Calculated properties

| Formula | Symmetry | System | experiment | Method | Remark | Result |
|---|---|---|---|---|---|---|
| LaPdPtAl | P$\bar{6}$m2 | - | - | DFT-r2SCAN | - | unscreened intraband plasma energy 4.47 eV; minimum unscreened plasma energy over polarizations 3.66 eV; lowest-energy plasmon 12.23 eV; plasmonic quality factor −ε$_1$/ε$_2$ at 633 nm 0.39; solar energy absorption of an opaque layer 40 %; daylight transmission at 10 nm thickness 45 % |
| Ba$_2$RuIr$_3$O$_{12}$ | Cm | - | - | DFT-r2SCAN | - | distance between the nearest iridium and oxygen atoms 1.89 Å; distance between the nearest ruthenium and oxygen atoms 1.90 Å; distance between the nearest barium and oxygen atoms 2.63 Å |
| Ba2GeP2 | P21/c | C on P's site, site 4e at 0.24 0.6 0.66 | - | r2SCAN+rVV10 with HSE06 band edges | - | ZPL position for hole capture by a center of charge -1 0.48 eV; reorganization energy for hole capture by the q = -1 defect 0.16 eV; average phonon energy ⟨ħω⟩ for hole trapping at a defect of charge -1 27 meV; Huang–Rhys factor (lower bound) for hole capture in the -1 charge state 6.2; crossing-point barrier for nonradiative multiphonon hole capture by the center in charge state -1 0.16 eV; vertical emission energy for radiative hole capture by the -1 state 0.32 eV |
| Ba$_5$Mg | C2/m | - | - | DFT-HSE06 | - | V/N 59.1 Å³ per atom |
| wollastonite-1A (CaSiO$_3$) | - | - | formation enthalpy = -3.3819 eV/atom (wollastonite, 298 K, assessed for consistency with phase equilibria) | DFT-r2SCAN | - | E$_f$ -3.28 eV atom⁻¹ |
| Ba$_2$MgSnSe$_5$ | Cmc2$_1$ | - | - | r2SCAN+rVV10 | - | E$_f$ -1.54 eV atom⁻¹ |
| half-Heusler HfCoBi | F-43m | gap: G0W0, wavelength: 365, period: 100, width: 30, height: 150 | - | Meep, on r2SCAN with the gap of G₀W₀@r2SCAN | - | extinction ratio of the wire grid at 365 nm 49.3 dB; optical transmission through the wire-grid polarizer (WGP) at 365 nm 58 % |
| Y$_3$Mg$_4$Ni$_4$ | Immm | - | - | DFT-r2SCAN | - | Y 4d projected DOS at the Fermi level (states/eV per Y atom) 0.92; Ni 3d projected DOS at the Fermi level (states/eV per Ni atom) 0.38 |
| PbMn$_3$I$_8$ | R$\bar{3}$m | - | - | r2SCAN+U+rVV10 | - | net magnetization 0.00 Bohr magnetons per atom |
| Y2S3 | P-3m1 | - | Y2S3 (monoclinic, P21/m): band gap = 2.58 eV | evGW@r2SCAN | - | computed E$_g$ 3.28 eV |
| MgMn$_2$(PO$_4$)$_2$ | C2/c | - | - | r2SCAN+U | - | m*$_{DOS}$ (electrons) 0.51 m₀; CB effective density of states at room temperature 9.2e+18 cm^-3; E(next same-spin CB) − E(lowest CB) 0.39 eV; valence-band hole effective mass 7.8 m₀; valence-band density-of-states effective mass 7.8 m₀; effective density of states for holes at room temperature 5.4e+20 cm^-3 |
| BaRhF$_5$ | P2$_1$2$_1$2$_1$ | for T = 600 K | - | DFT-r2SCAN | - | κ$_L$,a 0.83 W/m·K; lattice thermal conductivity along [010] 0.84 W/m·K; lattice thermal conductivity along [001] 0.92 W/m·K |
| CuGaZrS$_3$ | Cmcm | - | - | DFT-r2SCAN | - | energy above the ground-state hull 135 meV atom⁻¹; atomisation energy per atom 4.58 eV atom⁻¹; calculated density 4.46 g/cm3 |
| Pt$_6$AuSb | Fm$\bar{3}$m | - | - | DFT-PBEsol | - | ν$_{VRH}$ 0.413; longitudinal acoustic velocity (polycrystalline average) 3.911 km/s; polycrystalline transverse sound velocity 1.505 km/s; Θ$_D$ (elastic) 202.1 K |
| Ba$_4$SiAs$_4$ | P$\bar{4}$3n | - | - | r2SCAN+rVV10 | - | energy above the ground-state hull 0.0 meV atom⁻¹; atomisation energy per atom 4.12 eV atom⁻¹; calculated density 4.92 g/cm3 |
| IrSi$_3$As$_2$ | P1 | - | - | DFT-r2SCAN | - | V/N 18.1 Å³ per atom |
| LuSb₃O₉ | Cc | - | - | DFT-HSE06 | - | computed direct band gap 3.28 eV |
| In$_7$GaSe$_8$ | R3m | - | - | DFT-r2SCAN | - | net magnetization 0.00 Bohr magnetons per atom |
| Fr$_3$MoCl$_6$ | P$\bar{3}$1c | - | - | r2SCAN+U+rVV10 | - | n(Mo 4d) per atom summed over filled states 4.5; VBM-referenced center of mass of the occupied Mo 4d partial DOS -2.28 eV; n(Cl 3p) per atom summed over filled states 5.6; VBM-referenced center of mass of the occupied Cl 3p partial DOS -1.84 eV |
| Hf$_4$GaC$_2$S | P$\bar{6}$m2 | - | - | DFT-r2SCAN | - | E$_f$ -1.17 eV atom⁻¹ |
| MoCoRu2 | P4/mmm | - | - | DFT-r2SCAN | - | E$_f$ 0.08 eV atom⁻¹ |
| melt-quenched amorphous Ni$_{59}$P$_{18}$Fe$_{17}$Co$_6$ | - | - | - | DFT-r2SCAN | a learned potential made the glass | mass density (ρ) 7.99 g/cm3 |
| Pd$_3$Cd$_2$In | Cmmm | - | - | DFT-r2SCAN | - | density of states at the Fermi level 0.35 per eV per atom |
| YCo$_3$Ga$_2$ | Cmmm | - | - | DFT-r2SCAN | - | distance between the nearest cobalt and gallium atoms 2.42 Å; distance between the nearest yttrium and gallium atoms 2.96 Å |
| Zr$_9$In$_2$Sn | P4/mmm | - | - | DFT-r2SCAN | - | Zr 4d projected DOS at the Fermi level (states/eV per Zr atom) 0.67; In 5s projected DOS at the Fermi level (states/eV per In atom) 0.017; In 5p projected DOS at the Fermi level (states/eV per In atom) 0.25; Sn 5s projected DOS at the Fermi level (states/eV per Sn atom) 0.012; Sn 5p projected DOS at the Fermi level (states/eV per Sn atom) 0.32 |
| Y$_4$SiI$_5$ | C2/m | - | - | r2SCAN+rVV10 | - | abs. cross section per particle volume (small sphere in water, 400–700 nm) 15 μm²/μm³; abs. cross section per particle volume (small sphere in water, 700–1350 nm) 9.3 μm²/μm³ |
| MnSiAl$_2$ | I4/mmm | - | - | DFT-PBEsol | - | orbital magnetic moment μ$_L$ of the most magnetic species 0.002 Bohr magnetons |
| Hf$_2$ZnSi | P2$_1$/m | - | - | DFT-HSE06 | doubtful: it includes the strain energy of another functional's geometry | E$_f$ -0.57 eV atom⁻¹ |
| Lu$_2$Ti$_2$O$_7$ | C2/m | -1.5% [001] uniaxial strain | - | DFT-r2SCAN | - | lowest q = 0 optical phonon frequency ν$_{opt}$ (minus sign if imaginary) 103.3 1/cm |
| MnPdVSe$_4$ | Cm | - | - | DFT-r2SCAN | - | calculated density 6.17 g/cm3 |
| Ca2AcUS6 | R3 | - | - | r2SCAN+rVV10 | - | energy above the ground-state hull 112 meV atom⁻¹; atomisation energy per atom 5.37 eV atom⁻¹; calculated density 4.53 g/cm3; heat of formation with spin-orbit effects included -2.110 eV atom⁻¹ |
| Ba$_3$Ag$_2$Bi$_4$ | C2/m | - | - | DFT-HSE06 | - | E$_f$ -0.71 eV atom⁻¹ |